| Formula | Space group | System | Functional | Remark | Result |
|---|---|---|---|---|---|
| triclinic AgBiP2S6 | P-1, No. 2 | - | r2SCAN+rVV10 | - | vibrational entropy (50 K) 48 J/(mol K); vibrational entropy (100 K) 116 J/(mol K); vibrational entropy (200 K) 228 J/(mol K); vibrational entropy (298 K) 310 J/(mol K); vibrational entropy (600 K) 470 J/(mol K); vibrational entropy (1000 K) 595 J/(mol K) |
| CoRuGaGe | F-43m | - | r²SCAN | - | energy above hull 138 meV/atom; cohesive energy 4.58 eV/atom; states at Fermi level 0.30 per eV per atom; unenhanced Sommerfeld coefficient 2.80 mJ/(mol K²); density 9.81 g/cm³ |
| tetragonal CaAu6Ga | P4/mmm, No. 123 | - | r²SCAN | - | energy above hull 61 meV/atom; cohesive energy 3.52 eV/atom; states at Fermi level 0.33 per eV per atom; unenhanced Sommerfeld coefficient 6.16 mJ/(mol K²); density 13.24 g/cm³; formation energy with spin-orbit coupling -0.340 eV/atom |
| tetragonal PtNi8 (110) surface | I4/mmm, No. 139 | 10.6 Å film | PBEsol+DMFT | - | electronic heat capacity coefficient γ 258.12 mJ/(mol K²) |
| tetragonal BaHgIn3 | I4mm, No. 107 | - | r²SCAN | - | energy above hull 0.0 meV/atom; cohesive energy 2.45 eV/atom; states at Fermi level 0.38 per eV per atom; unenhanced Sommerfeld coefficient 4.40 mJ/(mol K²); density 7.70 g/cm³; formation energy with spin-orbit coupling -0.537 eV/atom |
| Cr3Si-type Ti3Pt | - | - | PBEsol+DMFT | - | electronic heat capacity coefficient γ 16.096 mJ/(mol K²) |
| tetragonal LaRhNiSnSb (100) surface | P4/nmm, No. 129 | 8.8 Å film | PBEsol+DMFT | - | electronic heat capacity coefficient γ 5.595 mJ/(mol K²) |
| Mo2RhNi | P4/mmm | - | r²SCAN | - | lowest optical phonon at the zone centre (negative if imaginary) 145.2 cm⁻¹; mean linear thermal expansion coefficient at 300 K 7.589 10⁻⁶/K; mean Grüneisen parameter at 300 K 2.147; heat capacity at constant pressure at 300 K 97.24 J/(mol K); entropy at 298.15 K 123.68 J/(mol K) |
| Li3PtO4 | P2/c | - | r²SCAN | - | energy above hull 8 meV/atom; cohesive energy 4.22 eV/atom; states at Fermi level 0.17 per eV per atom; unenhanced Sommerfeld coefficient 3.20 mJ/(mol K²); density 6.47 g/cm³; formation energy with spin-orbit coupling -1.514 eV/atom |
| orthorhombic BaPd | Cmcm, No. 63 | - | r²SCAN | - | volume at 300 K 31.11 Å³/atom; density at 300 K 6.51 g/cm³; static bulk modulus 33 GPa; bulk modulus at 0 K 32 GPa; bulk modulus at 300 K 31 GPa; heat capacity at constant pressure at 300 K 50.6 J/(mol K) |
| ReO2F3 | P21/c | - | r2SCAN+rVV10 | - | isochoric heat capacity (50 K) 27.0 J/(mol K); isochoric heat capacity (100 K) 56.4 J/(mol K); isochoric heat capacity (200 K) 93.0 J/(mol K); isochoric heat capacity (298 K) 112.2 J/(mol K); isochoric heat capacity (600 K) 135.6 J/(mol K); isochoric heat capacity (1000 K) 144.0 J/(mol K) |
| tetragonal YPt5Al2 | I4/mmm, No. 139 | - | r²SCAN | - | isochoric heat capacity (50 K) 71.2 J/(mol K); isochoric heat capacity (100 K) 131.2 J/(mol K); isochoric heat capacity (200 K) 174.4 J/(mol K); isochoric heat capacity (298 K) 187.2 J/(mol K); isochoric heat capacity (600 K) 196.0 J/(mol K); isochoric heat capacity (1000 K) 198.4 J/(mol K) |
| FeNi14Sb | P4/mmm | - | r²SCAN | - | energy above hull 51 meV/atom; cohesive energy 4.54 eV/atom; states at Fermi level 1.21 per eV per atom; unenhanced Sommerfeld coefficient 45.6 mJ/(mol K²); density 9.31 g/cm³; formation energy with spin-orbit coupling -0.014 eV/atom |
| tetragonal Ca2IrNi3P4 | P-4m2, No. 115 | at 16 GPa | PBEsol+DMFT | - | electronic heat capacity coefficient γ 12.40 mJ/(mol K²) |
| monoclinic V4Rh2Pt3 | C2/m, No. 12 | - | r²SCAN | - | energy above hull 111 meV/atom; cohesive energy 5.66 eV/atom; states at Fermi level 0.76 per eV per atom; unenhanced Sommerfeld coefficient 16.20 mJ/(mol K²); density 12.93 g/cm³; formation energy with spin-orbit coupling -0.481 eV/atom |
| monoclinic Gd3Pt2Si4 | C2/m, No. 12 | - | r²SCAN | - | energy above hull 7 meV/atom; cohesive energy 5.78 eV/atom; states at Fermi level 0.42 per eV per atom; unenhanced Sommerfeld coefficient 8.82 mJ/(mol K²); density 8.93 g/cm³; formation energy with spin-orbit coupling -1.101 eV/atom |
| orthorhombic La2Al2GeS8 | Cmc21, No. 36 | - | r²SCAN | - | vibrational entropy (50 K) 38 J/(mol K); vibrational entropy (100 K) 118 J/(mol K); vibrational entropy (200 K) 263 J/(mol K); vibrational entropy (298 K) 370 J/(mol K); vibrational entropy (600 K) 581 J/(mol K); vibrational entropy (1000 K) 744 J/(mol K) |
| hexagonal LaCoZn | P-6m2, No. 187 | on the lattice of LaIrZn | PBEsol+DMFT | - | electronic heat capacity coefficient γ 13.599 mJ/(mol K²) |
| orthorhombic La2Cu2O5 (010) surface | Pbam, No. 55 | 10.4 Å film | PBEsol+DMFT | - | electronic heat capacity coefficient γ 13.779 mJ/(mol K²) |
| tetragonal YHf4Ru5 | P4/mmm, No. 123 | - | r²SCAN | - | energy above hull 0.0 meV/atom; cohesive energy 6.88 eV/atom; states at Fermi level 0.22 per eV per atom; unenhanced Sommerfeld coefficient 5.3 mJ/(mol K²); density 12.49 g/cm³; formation energy with spin-orbit coupling -0.777 eV/atom |
| Ho2Fe3Si5 | P4/mnc | - | r²SCAN | - | energy above hull 0.0 meV/atom; states at Fermi level 0.30 per eV per atom; unenhanced Sommerfeld coefficient 7.2 mJ/(mol K²); density 7.34 g/cm³; net moment without 4f moments 0.00 μB per formula unit |
| tetragonal Ni5SnS2 | I4/mmm, No. 139 | - | r2SCAN+rVV10 | - | energy above hull 24 meV/atom; cohesive energy 4.60 eV/atom; states at Fermi level 0.41 per eV per atom; unenhanced Sommerfeld coefficient 7.68 mJ/(mol K²); density 6.93 g/cm³; formation energy with spin-orbit coupling -0.330 eV/atom |
| amorphous C41Si59 (2.500 g/cm3) | - | - | r2SCAN+rVV10 | a learned potential made the glass | vibrational entropy at 300 K 1.55 k_B per atom; zero-point energy 88.9 meV/atom |
| LiLa2MoO6 | P21/c | - | r2SCAN+U | - | vibrational entropy (50 K) 18 J/(mol K); vibrational entropy (100 K) 60 J/(mol K); vibrational entropy (200 K) 149 J/(mol K); vibrational entropy (298 K) 222 J/(mol K); vibrational entropy (600 K) 377 J/(mol K); vibrational entropy (1000 K) 500 J/(mol K) |